DFT results

* HfRuFeAl in F-43m, no. 216: HSE06 volume of the unit cell 236.9 Å³, number of atoms in the cell 16
* BaSrSnGeN4 in I-4, no. 82: MACE-MPA-0 (machine-learned potential) volume of the unit cell (16 atoms) 267.6 Å³
* Sc4ZrTaCo6 in I4/mmm, no. 139: r2SCAN volume of the unit cell (24 atoms) 373.5 Å³
* Y4As2S3 in P-6m2: PBEsol volume of the unit cell 220.9 Å³, number of atoms in the cell 9